r2SCAN+rVV10 run on SnIn₂O₄ (I4/mmm) finished: unit-cell volume (Z = 4) = 416.6 Å³, volume per atom = 14.88 Å³
SevenNet-0 (machine-learned potential) run on Cu₂ICl (P-4m2) finished: unit-cell volume = 94.87 Å³, number of formula units Z = 1
MACE-MPA-0+D3(BJ) (machine-learned potential) run on GeSiO₄ (Pmmm) finished: unit-cell volume = 104.8 Å³, number of formula units Z = 2
r2SCAN meta-GGA run on Tb5CoBi2 (Pnma) finished: unit-cell volume = 883.2 Å³, number of atoms in the cell = 32
r2SCAN meta-GGA run on Ca₃SSe₂ (P-3m1) finished: unit-cell volume (Z = 1) = 151.2 Å³
TM run on Al₂ZnAu₂La (P-3m1) finished: unit-cell volume = 118.1 Å³, number of atoms in the cell = 6, volume per atom = 19.68 Å³
SevenNet-0 (machine-learned potential) run on RuAu2O2F4 (C2/m) finished: unit-cell volume (Z = 2) = 331.2 Å³, volume per atom = 18.40 Å³
r2SCAN meta-GGA run on Rh₄B (Cmcm) finished: unit-cell volume (Z = 4) = 247.6 Å³
r2SCAN+U run on Cr₂Sr₂CsF₁₁ (I4/mmm) finished: unit-cell volume (32 atoms) = 506.2 Å³
r2SCAN+U run on VNaF₃ (Pnma) finished: unit-cell volume (20 atoms) = 243.4 Å³, volume per atom = 12.17 Å³
r2SCAN meta-GGA run on Zn₆CuMn₂ (P6/mmm) finished: unit-cell volume = 124.8 Å³, number of formula units Z = 1, volume per atom = 13.87 Å³
GGA-PBEsol run on SnY₂S₄ (C2/m) finished: unit-cell volume = 359.5 Å³, number of atoms in the cell = 14, volume per atom = 25.68 Å³